DFT results

When NWZr (P3m1, #156) is calculated with PBEsol, the orientation-averaged ρλ product is 13.34 10⁻¹⁶ Ω m², the basal-plane ρλ is 13.74 10⁻¹⁶ Ω m², the ρλ product along [001] is 12.60 10⁻¹⁶ Ω m², the Voigt-Reuss-Hill Poisson ratio ν_VRH is 0.284, the polycrystalline longitudinal sound velocity is 5.950 km s⁻¹ and the transverse sound velocity v_t of the polycrystalline aggregate is 3.265 km s⁻¹.
We ran r2SCAN on Mo2Nb (P-3m1, #164) and found that its orientation-averaged ρλ product is 7.255 10⁻¹⁶ Ω m², its basal-plane ρλ is 7.410 10⁻¹⁶ Ω m², its ρλ product along [001] is 6.965 10⁻¹⁶ Ω m², its Voigt-Reuss-Hill Poisson ratio ν_VRH is 0.321, its polycrystalline longitudinal sound velocity is 6.180 km s⁻¹ and its transverse sound velocity v_t of the polycrystalline aggregate is 3.176 km s⁻¹.